{"compound": "Ti2Nb2C3", "space_group": "C2/m", "method": "r2SCAN with the coupling to phonons", "Sommerfeld constant from r2SCAN with any spin-orbit coupling correction included [mJ/(mol K²)]": 6.94}
{"compound": "RhPt9Cu2", "space_group": "P4/mmm", "method": "r²SCAN", "DOS at E_F with SOC [per eV per atom]": 0.94, "SOC-corrected cohesive energy [eV per atom]": 5.03}
{"compound": "2H-CuAlO2", "space_group": "P63/mmc", "system": "+2.4% uniaxial strain along [11-20]", "method": "QSGW", "theoretical E_g [eV]": 4.4}
{"compound": "TaV3O6", "space_group": "R3", "system": "gap: HSE06, wavelength: 204, period: 106, width: 32, height: 158", "method": "Meep, on r2SCAN+U with the gap of HSE06", "wire grid polarizer contrast ratio at 204 nm [dB]": 18.9, "WGP transmission T (λ = 204 nm) [%]": 31}
{"compound": "Cs3Rb2AgSb2", "space_group": "R-3m", "method": "HSE", "theoretical smallest direct gap [eV]": 1.812}
{"compound": "Au2CdGeS3Te", "space_group": "Cm", "method": "HSE", "ΔH_f [eV per atom]": -0.2}
{"compound": "LaNiSb2", "space_group": "P4/nmm", "method": "r²SCAN", "mean Bader atomic volume of lanthanum [Å³]": 22.7, "mean Bader atomic volume of nickel [Å³]": 14.7, "mean Bader atomic volume of antimony [Å³]": 30.6}
{"compound": "Bi3InMo2O12", "space_group": "C2/c", "system": "at 600 K", "method": "r²SCAN", "size of cubic forces relative to harmonic forces in per cent for classical thermal motion": 20, "percent of heat-carrying phonon scattering due to four-phonon processes": 18, "off-diagonal contribution to lattice thermal conductivity in percent": 55}
{"compound": "WSeCl4", "space_group": "P-1", "system": "on the lattice of WSCl4", "method": "r2SCAN+D3(BJ)", "average nearest-neighbor distance [Å]": 2.273, "mean radius of the first coordination shell around the selenium site [Å]": 2.213}
{"compound": "Rh2ZnAl8", "space_group": "C2/m", "method": "r²SCAN", "reflectivity at 450 nm [%]": 59, "reflectivity at 550 nm [%]": 59, "reflectivity at 633 nm [%]": 60, "reflectivity at 650 nm [%]": 59}
{"compound": "glassy Ge17Se50Te33", "method": "r2SCAN+rVV10", "remark": "a learned potential made the glass", "mass density ρ_m [g cm⁻³]": 4.79}
{"compound": "Sc5O3N3", "space_group": "Cmcm", "system": "neutral N vacancy, N-rich", "method": "r²SCAN", "energy of formation [eV]": 3.5}
{"compound": "La4YBi5", "space_group": "I4/m", "method": "r2SCAN+rVV10", "real part of the relative permittivity at 633 nm": 10, "absorptive part ε_2 of the complex permittivity for 633 nm light": 10}
{"compound": "Cr2In2C", "space_group": "P6_3/mmc", "method": "GGA-PBEsol", "ΔH_f [eV per atom]": 0.0}
{"compound": "Ca2In", "space_group": "Pnma", "system": "(101) surface plane, terminated by In over Ca and Ca", "method": "r²SCAN", "work function [eV]": 3.2}
{"compound": "Sr3Pd4Zn4", "space_group": "I-43m", "method": "r²SCAN", "real part of the relative permittivity at 633 nm": -6.5, "absorptive part ε_2 of the complex permittivity for 633 nm light": 9.2}
{"compound": "Ag3AlS4", "space_group": "Pc", "method": "GGA-PBEsol", "average volume per atom [Å3/atom]": 21}
{"compound": "Ta3TiC4", "space_group": "Pmmm", "method": "WC", "ΔH_f [eV per atom]": -0.8}
{"compound": "V2MoCo", "space_group": "P4/mmm", "method": "r²SCAN", "Mo local moment [Bohr magnetons]": -0.05, "Co local moment [Bohr magnetons]": 1.48}
{"compound": "ordered ZnSe0.5S0.5", "space_group": "P-4m2", "system": "S-on-Zn antisite, in the growth that favours it most", "method": "r2SCAN with HSE06 band edges", "formation energy (charge +2, Fermi level at VBM) [eV]": 1.97, "formation energy (charge +1, Fermi level at VBM) [eV]": 1.98, "formation energy (charge 0, Fermi level at VBM) [eV]": 2.45, "formation energy (charge -1, Fermi level at VBM) [eV]": 4.14, "formation energy (charge -2, Fermi level at VBM) [eV]": 5.95}
{"compound": "Ca2Rh3Au", "space_group": "R-3m", "method": "GGA-PBEsol", "average volume per atom [Å3/atom]": 18}
{"compound": "Yb3P2S8", "space_group": "P-3m1", "method": "r2SCAN+rVV10", "nearest-neighbour P–S distance [Å]": 2.06, "nearest-neighbour Yb–S distance [Å]": 2.77}
{"compound": "ZnAl2Te4", "space_group": "Fd-3m", "method": "r2SCAN+rVV10", "electron density-of-states effective mass [m_e]": 1.2, "300 K effective density of conduction-band states N_C [cm^-3]": 3.4e+19, "energy separation to the next conduction band [eV]": 0.00, "hole effective mass m_h* [m_e]": 0.41, "density of states effective mass of holes [m_e]": 3.0, "effective density of states at the valence band edge at room temperature [cm^-3]": 1.3e+20}
{"compound": "TmWO3(PO4)", "space_group": "Pm", "method": "r2SCAN+rVV10", "crystallographic density D_x [g cm⁻³]": 5.88, "ΔE vs. competing phases [meV/atom]": 138}